Computed values

CsAu(SO₄)₂ (P2₁/c)
functional: r2SCAN meta-GGA
per-atom electron population of the occupied Cs(5p) states: 6.0
cesium 5p band centre (filled states only, valence band top at zero): -5.18 eV
per-atom electron population of the occupied Au(5d) states: 8.9
gold 5d band centre (filled states only, valence band top at zero): -3.30 eV
per-atom electron population of the occupied S(3p) states: 1.3
sulfur 3p band centre (filled states only, valence band top at zero): -6.01 eV

La₃Pt₂Sn₄ (C2/m)
functional: r2SCAN meta-GGA
per-atom electron population of the occupied Sn(5s) states: 1.3
normalized first moment of the occupied Sn 5s projected density of states about EF: -7.53 eV
per-atom electron population of the occupied Sn(5p) states: 2.8
normalized first moment of the occupied Sn 5p projected density of states about EF: -2.41 eV

Y2Pt4GaSn3 (P-4m2)
functional: r2SCAN meta-GGA
per-atom electron population of the occupied Ga(4p) states: 2.3
normalized first moment of the occupied Ga 4p projected density of states about EF: -3.58 eV
per-atom electron population of the occupied Sn(5s) states: 1.3
normalized first moment of the occupied Sn 5s projected density of states about EF: -8.39 eV
per-atom electron population of the occupied Sn(5p) states: 2.8
normalized first moment of the occupied Sn 5p projected density of states about EF: -3.77 eV

La₁₀RuAl₃ (P6₃/mmc)
functional: r2SCAN meta-GGA
per-atom electron population of the occupied Al(3p) states: 2.0
normalized first moment of the occupied Al 3p projected density of states about EF: -1.43 eV

Pt₅AlSi (P4/mmm)
functional: r2SCAN meta-GGA
per-atom electron population of the occupied Pt(5d) states: 9.0
normalized first moment of the occupied Pt 5d projected density of states about EF: -3.44 eV
per-atom electron population of the occupied Al(3p) states: 2.1
normalized first moment of the occupied Al 3p projected density of states about EF: -4.73 eV
per-atom electron population of the occupied Si(3p) states: 2.9
normalized first moment of the occupied Si 3p projected density of states about EF: -4.84 eV

C16H12Cl3NO4 (P1)
functional: r2SCAN+rVV10
per-atom electron population of the occupied N(2p) states: 1.9
nitrogen 2p band centre (filled states only, valence band top at zero): -7.82 eV
per-atom electron population of the occupied Cl(3p) states: 5.1
chlorine 3p band centre (filled states only, valence band top at zero): -2.52 eV

Fe₂OCl₂ (Fddd)
functional: r2SCAN+U
per-atom electron population of the occupied Fe(3d) states: 6.2
iron 3d band centre (filled states only, valence band top at zero): -3.30 eV
per-atom electron population of the occupied O(2p) states: 5.3
oxygen 2p band centre (filled states only, valence band top at zero): -3.66 eV
per-atom electron population of the occupied Cl(3p) states: 5.6
chlorine 3p band centre (filled states only, valence band top at zero): -2.81 eV

Ag₂SnTe₂ (Pm)
functional: r2SCAN+rVV10
per-atom electron population of the occupied Ag(4d) states: 9.9
silver 4d band centre (filled states only, valence band top at zero): -4.46 eV
per-atom electron population of the occupied Sn(5s) states: 1.9
tin 5s band centre (filled states only, valence band top at zero): -6.39 eV
per-atom electron population of the occupied Sn(5p) states: 1.9
per-atom electron population of the occupied Te(5s) states: 1.8

RbAcW₂O₈ (C2/m)
functional: r2SCAN meta-GGA
per-atom electron population of the occupied W(5d) states: 3.1
tungsten 5d band centre (filled states only, valence band top at zero): -3.77 eV
per-atom electron population of the occupied O(2p) states: 4.8
oxygen 2p band centre (filled states only, valence band top at zero): -2.04 eV

Hf₂Pt₃Zn (P4mm)
functional: r2SCAN meta-GGA
per-atom electron population of the occupied Hf(5d) states: 3.1
normalized first moment of the occupied Hf 5d projected density of states about EF: -3.32 eV
per-atom electron population of the occupied Pt(5d) states: 9.0
normalized first moment of the occupied Pt 5d projected density of states about EF: -3.73 eV
per-atom electron population of the occupied Zn(3d) states: 9.9
normalized first moment of the occupied Zn 3d projected density of states about EF: -7.74 eV

Nb₂VSe₆ (P1̄)
functional: r2SCAN+rVV10
per-atom electron population of the occupied Nb(4d) states: 4.0
per-atom electron population of the occupied V(3d) states: 3.8
normalized first moment of the occupied V 3d projected density of states about EF: -1.67 eV
per-atom electron population of the occupied Se(4p) states: 4.4
normalized first moment of the occupied Se 4p projected density of states about EF: -3.11 eV

C₄H₁₂Cl₄FeP (P6₃mc)
functional: r2SCAN+rVV10
per-atom electron population of the occupied Fe(3d) states: 6.0
iron 3d band centre (filled states only, valence band top at zero): -3.43 eV
per-atom electron population of the occupied C(2p) states: 3.6
carbon 2p band centre (filled states only, valence band top at zero): -3.94 eV
per-atom electron population of the occupied P(3p) states: 2.5
per-atom electron population of the occupied H(1s) states: 0.7

K₂BaRhO₄ (I4̄m2)
functional: r2SCAN meta-GGA
per-atom electron population of the occupied K(3p) states: 5.9
potassium 3p band centre (filled states only, valence band top at zero): -12.66 eV
per-atom electron population of the occupied Ba(5p) states: 5.9
barium 5p band centre (filled states only, valence band top at zero): -11.51 eV
per-atom electron population of the occupied Rh(4d) states: 7.0
rhodium 4d band centre (filled states only, valence band top at zero): -3.37 eV

La₂TlGe₂ (P4/mbm)
functional: r2SCAN meta-GGA
per-atom electron population of the occupied La(5d) states: 2.1
normalized first moment of the occupied La 5d projected density of states about EF: -2.18 eV
per-atom electron population of the occupied La(4f) states: 0.2
normalized first moment of the occupied La 4f projected density of states about EF: -1.49 eV
per-atom electron population of the occupied Tl(6s) states: 1.5
normalized first moment of the occupied Tl 6s projected density of states about EF: -6.28 eV

Mn2NiPd5 (I4/mmm)
functional: r2SCAN meta-GGA
per-atom electron population of the occupied Mn(3d) states: 5.5
normalized first moment of the occupied Mn 3d projected density of states about EF: -2.83 eV
per-atom electron population of the occupied Ni(3d) states: 8.8
normalized first moment of the occupied Ni 3d projected density of states about EF: -1.70 eV
per-atom electron population of the occupied Pd(4d) states: 9.4
normalized first moment of the occupied Pd 4d projected density of states about EF: -2.93 eV

Gd₂TiO₅ (Pnma)
functional: r2SCAN meta-GGA
per-atom electron population of the occupied Gd(5d) states: 1.1
gadolinium 5d band centre (filled states only, valence band top at zero): -2.52 eV
per-atom electron population of the occupied Gd(4f) states: 7.1
gadolinium 4f band centre (filled states only, valence band top at zero): -2.14 eV
per-atom electron population of the occupied Ti(3d) states: 2.0
titanium 3d band centre (filled states only, valence band top at zero): -3.09 eV

Sr₂AgSn (Fm3̄m)
functional: r2SCAN meta-GGA
per-atom electron population of the occupied Ag(4d) states: 9.9
normalized first moment of the occupied Ag 4d projected density of states about EF: -4.44 eV
per-atom electron population of the occupied Sn(5s) states: 1.7
normalized first moment of the occupied Sn 5s projected density of states about EF: -6.73 eV
per-atom electron population of the occupied Sn(5p) states: 4.1
normalized first moment of the occupied Sn 5p projected density of states about EF: -1.07 eV

Al2SiO4F2 (Pnma)
functional: r2SCAN meta-GGA
per-atom electron population of the occupied F(2p) states: 5.7
fluorine 2p band centre (filled states only, valence band top at zero): -3.96 eV

ordered LiMg₀.₅Zn₀.₅PdGa (P4̄m2)
functional: r2SCAN meta-GGA
per-atom electron population of the occupied Pd(4d) states: 9.4
normalized first moment of the occupied Pd 4d projected density of states about EF: -3.57 eV
per-atom electron population of the occupied Zn(3d) states: 10
normalized first moment of the occupied Zn 3d projected density of states about EF: -7.48 eV
per-atom electron population of the occupied Ga(4s) states: 1.4
normalized first moment of the occupied Ga 4s projected density of states about EF: -6.71 eV

NbPtCu (P6̄m2)
functional: r2SCAN meta-GGA
per-atom electron population of the occupied Nb(4d) states: 4.3
normalized first moment of the occupied Nb 4d projected density of states about EF: -2.45 eV
per-atom electron population of the occupied Pt(5d) states: 8.9
normalized first moment of the occupied Pt 5d projected density of states about EF: -3.86 eV
per-atom electron population of the occupied Cu(3d) states: 9.7
normalized first moment of the occupied Cu 3d projected density of states about EF: -2.93 eV

Cs₂KBi₂Cl₉ (P321)
functional: r2SCAN+rVV10
per-atom electron population of the occupied Cs(5p) states: 6.0
cesium 5p band centre (filled states only, valence band top at zero): -6.70 eV
per-atom electron population of the occupied K(3p) states: 6.0
potassium 3p band centre (filled states only, valence band top at zero): -12.49 eV
per-atom electron population of the occupied Bi(6s) states: 2.0
bismuth 6s band centre (filled states only, valence band top at zero): -9.01 eV

Sc₂VFe₃ (P6₃/mmc)
functional: r2SCAN meta-GGA
per-atom electron population of the occupied Sc(3d) states: 1.9
normalized first moment of the occupied Sc 3d projected density of states about EF: -1.67 eV
per-atom electron population of the occupied V(3d) states: 3.9
normalized first moment of the occupied V 3d projected density of states about EF: -2.00 eV
per-atom electron population of the occupied Fe(3d) states: 6.8
normalized first moment of the occupied Fe 3d projected density of states about EF: -2.46 eV

LaZn3Ti4O12 (Im-3)
functional: r2SCAN+U
per-atom electron population of the occupied La(5d) states: 1.1
normalized first moment of the occupied La 5d projected density of states about EF: -5.85 eV
per-atom electron population of the occupied La(4f) states: 0.2
normalized first moment of the occupied La 4f projected density of states about EF: -4.66 eV
per-atom electron population of the occupied Zn(3d) states: 9.9
normalized first moment of the occupied Zn 3d projected density of states about EF: -7.75 eV

AuZn3 (P63/mmc)
functional: r2SCAN meta-GGA
per-atom electron population of the occupied Au(5d) states: 9.8
normalized first moment of the occupied Au 5d projected density of states about EF: -5.44 eV
per-atom electron population of the occupied Zn(3d) states: 10
normalized first moment of the occupied Zn 3d projected density of states about EF: -7.98 eV